Computed values

Within r2SCAN, KCu$_2$VS$_4$ (potassium copper vanadium sulfide) (Ama2) is found to have an ω$_{max}$ of 497 cm-1, a highest long-wavelength LO phonon frequency ω$_{LO}$ of 497 cm-1, a phonon band centre of 214 cm-1, a Debye characteristic temperature from the first moment of the phonon spectrum of 410 K, a largest frequency gap in the phonon band structure of 84 cm-1 and a ZPVE of 39.8 meV/atom.

Within r²SCAN+rVV10, La$_2$YScSe$_6$ (lanthanum yttrium scandium selenide) (P2$_1$/c) is found to have an ω$_{max}$ of 277 cm-1, a highest long-wavelength LO phonon frequency ω$_{LO}$ of 277 cm-1, a phonon band centre of 134 cm-1, a Debye characteristic temperature from the first moment of the phonon spectrum of 258 K, a largest frequency gap in the phonon band structure of 0 cm-1 and a ZPVE of 25.0 meV/atom.

Cs2Pt3S4 (Fmmm) was studied in r²SCAN+rVV10, where its ω$_{max}$ equals 392 cm-1, its phonon band centre equals 174 cm-1, its Debye characteristic temperature from the first moment of the phonon spectrum equals 334 K, its largest frequency gap in the phonon band structure equals 67 cm-1, its ZPVE equals 32.4 meV/atom and its specific heat c$_v$ at 298 K equals 0.212 J g⁻¹ K⁻¹.

Hg$_4$Te$_2$SeS (I-42m) was studied in r²SCAN+rVV10 (remark: has imaginary modes; may be too low, without LO-TO splitting), where its ω$_{max}$ equals 244 cm-1.

Within r2SCAN, phase A (Mg$_7$Si$_2$O$_{14}$H$_6$) is found to have an ω$_{max}$ of 3660 cm-1, a highest long-wavelength LO phonon frequency ω$_{LO}$ of 3660 cm-1, a phonon band centre of 702 cm-1, a Debye characteristic temperature from the first moment of the phonon spectrum of 1347 K, a largest frequency gap in the phonon band structure of 2467 cm-1 and a ZPVE of 130.6 meV/atom.

dicalcium diborate (Ca$_2$B$_2$O$_5$) (P2$_1$/c) was studied in r2SCAN, where its ω$_{max}$ equals 1479 cm-1, its highest long-wavelength LO phonon frequency ω$_{LO}$ equals 1479 cm-1, its phonon band centre equals 524 cm-1, its Debye characteristic temperature from the first moment of the phonon spectrum equals 1005 K, its largest frequency gap in the phonon band structure equals 176 cm-1 and its ZPVE equals 97.4 meV/atom.

Ba$_2$Fe$_2$Ti$_4$O$_{13}$ (barium iron titanium oxide) (C2/m) was studied in r²SCAN+U, where its ω$_{max}$ equals 879 cm-1, its highest long-wavelength LO phonon frequency ω$_{LO}$ equals 874 cm-1, its phonon band centre equals 352 cm-1, its Debye characteristic temperature from the first moment of the phonon spectrum equals 676 K, its largest frequency gap in the phonon band structure equals 0 cm-1 and its ZPVE equals 65.5 meV/atom.

Within r2SCAN, SrCu$_2$F$_{11}$ (strontium copper fluoride) (I4/mcm) (remark: has imaginary modes; may be too low, without LO-TO splitting) is found to have an ω$_{max}$ of 728 cm-1.

Within r²SCAN+rVV10, ScSbSe3 (P21/m) is found to have an ω$_{max}$ of 285 cm-1, a highest long-wavelength LO phonon frequency ω$_{LO}$ of 285 cm-1, a phonon band centre of 141 cm-1, a Debye characteristic temperature from the first moment of the phonon spectrum of 270 K, a largest frequency gap in the phonon band structure of 0 cm-1 and a ZPVE of 26.2 meV/atom.

Ba$_3$Bi$_2$ZnO$_9$ (barium bismuth zinc oxide) (P-3m1) was studied in r2SCAN (remark: has imaginary modes; may be too low, without LO-TO splitting), where its ω$_{max}$ equals 629 cm-1.

Within r2SCAN, CsIn3O5 (Pnma) is found to have an ω$_{max}$ of 639 cm-1, a phonon band centre of 283 cm-1, a Debye characteristic temperature from the first moment of the phonon spectrum of 543 K, a largest frequency gap in the phonon band structure of 0 cm-1, a ZPVE of 52.6 meV/atom and a specific heat c$_v$ at 298 K of 0.334 J g⁻¹ K⁻¹.

ReO2Cl3 (Pnnm) was studied in r²SCAN+rVV10, where its ω$_{max}$ equals 1038 cm-1, its highest long-wavelength LO phonon frequency ω$_{LO}$ equals 1038 cm-1, its phonon band centre equals 288 cm-1, its Debye characteristic temperature from the first moment of the phonon spectrum equals 552 K, its largest frequency gap in the phonon band structure equals 582 cm-1 and its ZPVE equals 53.5 meV/atom.

Sr$_2$ZnSnO$_5$ (strontium zinc tin oxide) (Cmc2$_1$) was studied in r2SCAN, where its ω$_{max}$ equals 611 cm-1 and its highest long-wavelength LO phonon frequency ω$_{LO}$ equals 606 cm-1.

Ca3CoRhO6 (P-1) was studied in r²SCAN+U, where its ω$_{max}$ equals 668 cm-1, its phonon band centre equals 311 cm-1, its Debye characteristic temperature from the first moment of the phonon spectrum equals 596 K, its largest frequency gap in the phonon band structure equals 47 cm-1, its ZPVE equals 57.8 meV/atom and its specific heat c$_v$ at 298 K equals 0.590 J g⁻¹ K⁻¹.

SnAl$_2$Ga$_3$La$_3$O$_{14}$ (P321) was studied in r2SCAN, where its ω$_{max}$ equals 840 cm-1, its highest long-wavelength LO phonon frequency ω$_{LO}$ equals 840 cm-1, its phonon band centre equals 370 cm-1, its Debye characteristic temperature from the first moment of the phonon spectrum equals 710 K, its largest frequency gap in the phonon band structure equals 31 cm-1 and its ZPVE equals 68.9 meV/atom.

Within r2SCAN, beta-trigermanium tetranitride (P6$_3$/m) is found to have an ω$_{max}$ of 930 cm-1, a highest long-wavelength LO phonon frequency ω$_{LO}$ of 930 cm-1, a phonon band centre of 476 cm-1, a Debye characteristic temperature from the first moment of the phonon spectrum of 913 K, a largest frequency gap in the phonon band structure of 276 cm-1 and a ZPVE of 88.5 meV/atom.

La$_3$Al$_5$S$_{12}$ (lanthanum aluminum sulfide) (Ia-3d) was studied in r2SCAN, where its ω$_{max}$ equals 492 cm-1, its phonon band centre equals 238 cm-1, its Debye characteristic temperature from the first moment of the phonon spectrum equals 457 K, its largest frequency gap in the phonon band structure equals 0 cm-1, its ZPVE equals 44.3 meV/atom and its specific heat c$_v$ at 298 K equals 0.470 J g⁻¹ K⁻¹.

YCuSb2 (P4/nmm) was studied in r2SCAN, where its ω$_{max}$ equals 180 cm-1, its phonon band centre equals 116 cm-1, its Debye characteristic temperature from the first moment of the phonon spectrum equals 223 K, its largest frequency gap in the phonon band structure equals 0 cm-1, its ZPVE equals 21.6 meV/atom and its specific heat c$_v$ at 298 K equals 0.245 J g⁻¹ K⁻¹.

ordered MgTe$_{0.75}$Se$_{0.25}$ (R3m) was studied in r²SCAN+rVV10, where its ω$_{max}$ equals 320 cm-1, its highest long-wavelength LO phonon frequency ω$_{LO}$ equals 320 cm-1, its phonon band centre equals 167 cm-1, its Debye characteristic temperature from the first moment of the phonon spectrum equals 321 K, its largest frequency gap in the phonon band structure equals 68 cm-1 and its ZPVE equals 31.1 meV/atom.

Within r²SCAN+rVV10, RbLaSe$_4$ (rubidium lanthanum selenide) (P4/nbm) is found to have an ω$_{max}$ of 267 cm-1, a phonon band centre of 117 cm-1, a Debye characteristic temperature from the first moment of the phonon spectrum of 225 K, a largest frequency gap in the phonon band structure of 81 cm-1, a ZPVE of 21.8 meV/atom and a specific heat c$_v$ at 298 K of 0.268 J g⁻¹ K⁻¹.

Within r2SCAN, intermetallic HfFeRhAl (F-43m) (remark: may be too low, without LO-TO splitting) is found to have an ω$_{max}$ of 348 cm-1.

BaLa$_2$ZnS$_5$ (barium lanthanum zinc sulfide) (I4/mcm) was studied in r2SCAN, where its ω$_{max}$ equals 388 cm-1, its highest long-wavelength LO phonon frequency ω$_{LO}$ equals 388 cm-1, its phonon band centre equals 165 cm-1, its Debye characteristic temperature from the first moment of the phonon spectrum equals 316 K, its largest frequency gap in the phonon band structure equals 53 cm-1 and its ZPVE equals 30.6 meV/atom.

SrCaAg$_2$P$_2$ (strontium calcium silver phosphide) (P-3m1) was studied in r2SCAN, where its ω$_{max}$ equals 304 cm-1, its highest long-wavelength LO phonon frequency ω$_{LO}$ equals 286 cm-1, its phonon band centre equals 151 cm-1, its Debye characteristic temperature from the first moment of the phonon spectrum equals 290 K, its largest frequency gap in the phonon band structure equals 0 cm-1 and its ZPVE equals 28.1 meV/atom.

BaAl$_2$Te$_4$ (barium aluminum telluride) (P4/nbm) was studied in r²SCAN+rVV10, where its ω$_{max}$ equals 367 cm-1, its highest long-wavelength LO phonon frequency ω$_{LO}$ equals 367 cm-1, its phonon band centre equals 146 cm-1, its Debye characteristic temperature from the first moment of the phonon spectrum equals 280 K, its largest frequency gap in the phonon band structure equals 111 cm-1 and its ZPVE equals 27.1 meV/atom.